Simulation summary

Q: What does DFT (r2SCAN) give for AuCu3-type YIn$_3$ (Pm-3m)?
A: The resistivity at 300 K of a square wire 8 nm wide in r2SCAN is 28.7 μΩ cm.

Q: What does DFT (r2SCAN) give for indium niobium sulfide (InNbS$_2$) (P-6m2)?
A: The resistivity at 300 K of a square wire 8 nm wide in r2SCAN is 83.1 μΩ cm.

Task: estimate the DFT (r2SCAN) result for the Sc-Ag compound ScAg$_2$ (I4/mmm).
Answer: resistivity at 300 K of a square wire 8 nm wide in r2SCAN 22.8 μΩ cm

Task: estimate the DFT (r2SCAN) result for thorium ruthenium nitride (Th$_2$RuN$_3$) (Immm).
Answer: resistivity at 300 K of a square wire 8 nm wide in r2SCAN 8.8 μΩ cm

Q: What does DFT (r2SCAN) give for calcium cobalt rhodium hydride (Ca$_2$CoRhH$_6$) (Fm-3m)?
A: The resistivity at 300 K of a square wire 8 nm wide in r2SCAN is 8.7 μΩ cm.

Task: estimate the DFT (r2SCAN) result for cesium palladium arsenide (CsPd$_2$As$_2$) (C2/m).
Answer: resistivity at 300 K of a square wire 8 nm wide in r2SCAN 37.7 μΩ cm

Task: estimate the DFT (r2SCAN) result for NbSiSb (P4/nmm).
Answer: resistivity at 300 K of a square wire 8 nm wide in r2SCAN 68.8 μΩ cm

Task: estimate the DFT (r2SCAN) result for the Sc-Ru-Ag compound Sc$_2$RuAg$_2$ (I4/mmm).
Answer: resistivity at 300 K of a square wire 8 nm wide in r2SCAN 17.8 μΩ cm

Q: What does DFT (r2SCAN) give for Sc$_2$NS (R-3m)?
A: The resistivity at 300 K of a square wire 8 nm wide in r2SCAN is 36.3 μΩ cm and the product of density and phonon-limited resistivity at 300 K is 101.5 μΩ cm g/cm³.

Task: estimate the DFT (r2SCAN) result for the Li-Ni compound LiNi (P-6m2).
Answer: resistivity at 300 K of a square wire 8 nm wide in r2SCAN 8.4 μΩ cm

Task: estimate the DFT (r2SCAN) result for the Y-Ga compound YGa$_2$ (P6/mmm).
Answer: resistivity at 300 K of a square wire 8 nm wide in r2SCAN 37.7 μΩ cm

Q: What does DFT (r2SCAN) give for scandium platinum beryllium silicide (Sc$_3$PtBe$_3$Si$_2$) (P-62m)?
A: The resistivity at 300 K of a square wire 8 nm wide in r2SCAN is 55.1 μΩ cm.